Compound	Space group	Method	Net moment [μB/formula unit]
LiIn2AsSe2	I-4m2	r²SCAN	0.00